At the HSE06 level, L12 ScAl3 (Pm-3m) shows a calculated Eg of 0.00 eV.
According to HSE06, Rb2PbTe2 (Ibam) (+1.5% biaxial strain in the (001) plane) has a calculated Eg of 1.91 eV.
According to HSE06, Ru2Si (Fd-3m) has a calculated Eg of 0.00 eV.
At the HSE06 level, a (100)-oriented surface of TiNi4Cu3 (I4/mmm) (9.1 Å film) shows a calculated Eg of 0.00 eV.
At the r2SCAN level, BaNiO2 (P3121) (on the lattice of BaZnO2) shows a calculated Eg of 0.98 eV.
According to HSE06, C8H18Br4Si2 (P-1) has a calculated Eg of 4.97 eV.
At the HISS level, a (100)-oriented surface of GaB2P3 (Imm2) (10.1 Å film) shows a calculated Eg of 1.71 eV.
At the HSE06 level, MgRuO4 (I41/amd) shows a calculated Eg of 2.03 eV.